According to r2SCAN meta-GGA, monoclinic BaSrH₃I (C2/m, No. 12) has a ΔH_f of -1.1 eV per atom.